- Bi2O2(TeO3) (Aem2), interstitial O, in the growth that favours it most: r²SCAN+rVV10 with HSE06 band edges (remark: further charges may be stable) formation energy with Fermi level in mid gap 1.34 eV